Simulation summary

- orthorhombic LaDyAl2O6 (Pmn2_1): r2SCAN meta-GGA unit cell volume (20 atoms) 211.4 Å³
- orthorhombic Fr4BiAsSb4 (Fmm2): PET-MAD-S 1.6 (machine-learned potential) unit cell volume (40 atoms) 2072 Å³
- orthorhombic Ga2AlPAs2 (Imm2): PET-MAD-S 1.6 (machine-learned potential) cell volume (Z = 2) 264.0 Å³
- tetragonal Pb2TaSnO6 (P4/mmm): MACE-MPA-0 (machine-learned potential) unit cell volume (Z = 1) 142.6 Å³
- monoclinic Al5NP3Sb (Cm): SevenNet-l3i5 (machine-learned potential) unit cell volume (Z = 2) 392.0 Å³
- orthorhombic ordered YSb0.2As0.8 (Immm): HSE06 hybrid DFT unit cell volume (20 atoms) 511.6 Å³
- rhombohedral KScTe2 (R-3m): r2SCAN meta-GGA cell volume V (hexagonal axes) 391.3 Å³, number of atoms in the cell 12, volume per atom 32.61 Å³
- rhombohedral Li2RuBr6 (R-3): rev-vdW-DF2 unit cell volume (hexagonal axes, 27 atoms) 656.7 Å³
- tetragonal MnIr3 (I4/mmm): r2SCAN meta-GGA volume of the unit cell (8 atoms) 111.6 Å³
- Sr3CoNbO7 (Aea2): r2SCAN meta-GGA unit cell volume 647.0 Å³, number of formula units Z 4
- orthorhombic titanium(IV) nitride (Pnma): DFT (PBEsol) unit cell volume 273.2 Å³, number of formula units Z 4
- cubic Mn4Zn3Ga (Im-3m): r2SCAN meta-GGA cell volume 229.6 Å³, number of formula units Z 2
- monoclinic K3OsN3 (C2/c): r2SCAN+rVV10 unit cell volume (28 atoms) 700.6 Å³, volume per atom 25.02 Å³
- orthorhombic V4C3 (Cmmm): PET-MAD-S 1.6 (machine-learned potential) unit cell volume 137.8 Å³, number of atoms in the cell 14
- monoclinic ordered MgHf0.5Zr0.5Sb2 (P2/m): r2SCAN meta-GGA volume of the unit cell 205.2 Å³, number of atoms in the cell 8, volume per atom 25.65 Å³
- Cu2ZnIn2Se5 (Cm): DFT (PBEsol) unit cell volume (20 atoms) 474.8 Å³